| Compound | Space group | Functional | Remark | Result |
|---|---|---|---|---|
| CuMnO2 | P4/mmm | PBEsol | - | total spin moment 0.00 μB per formula unit |
| VWFeCoSi2 | Pmc21 | PBEsol | - | total magnetic moment 0.00 μB per formula unit |
| AsTe5 | Cmmm | r2SCAN+rVV10 | - | net moment 0.00 μB/formula unit |
| NiPd | R-3m | PW91 | - | net magnetic moment per f.u. 1.05 Bohr magnetons |
| K2Sn2S5 | C2/c | r2SCAN+rVV10 | - | magnetic moment 0.00 μB per formula unit |
| AlPoAt | Pnma | r2SCAN+rVV10 | - | magnetic moment 0.00 μB per formula unit |
| HgCd2ZnSe4 | Pmn21 | r2SCAN+rVV10 | - | total spin moment 0.00 μB per formula unit |
| ZnBeBPN4 | I-4 | r2SCAN | - | magnetic moment per formula unit 0.00 μB |
| Ba3YU2O9 | Cm | r2SCAN+U | - | magnetic moment 0.00 μB per formula unit |
| lithium nickel silicate (Li2NiSiO4) | Pmn21 | r2SCAN+U | - | total magnetic moment 0.00 μB/formula unit |
| vanadium disulfide (VS2) | P63/mmc | PBEsol | other calculations of this phase find no net moment | total spin moment 0.51 μB per formula unit |
| Co3S4 | Fd-3m | B3LYP | in its own antiferromagnetic order | net moment 0.00 μB/formula unit |